First-principles data

At the PET-OMAD-S (machine-learned potential) level, ordered In₀.₅Ga₀.₅N [#160] shows a unit-cell volume (hexagonal axes) of 161.2 Å³ and a number of atoms in the cell of 12.
According to r²SCAN, Sr₂GaSn [#38] has a unit-cell volume (8 atoms) of 264.3 Å³ and a volume per atom of 33.04 Å³.
At the r²SCAN+SOC level, Ti₅Ru₄Al [#123] shows a unit-cell volume of 147.1 Å³, a number of formula units Z of 1 and a volume per atom of 14.71 Å³.
At the r²SCAN+rVV10 level, CsNiTe₃ [#194] shows a unit-cell volume (10 atoms) of 340.0 Å³ and a volume per atom of 34.00 Å³.
At the PET-OMAD-S (machine-learned potential) level, KCuAgBiCl6 [R3] shows a unit-cell volume (hexagonal axes, Z = 3) of 850.3 Å³ and a volume per atom of 28.34 Å³.
According to r²SCAN+rVV10, Cd₂ZnS₃ [#44] has a unit-cell volume (Z = 2) of 275.6 Å³.
According to r²SCAN+rVV10, Nd4SbTe3 [Pm-3m] has a unit-cell volume (Z = 1) of 255.4 Å³.
At the r²SCAN level, MnCr₂Se₄ [#227] shows a unit-cell volume of 1211 Å³ and a number of formula units Z of 8.